TiPtAl (P63/mmc) / WC / DOS within ~0.2 eV of EF 0.719 states/eV per atom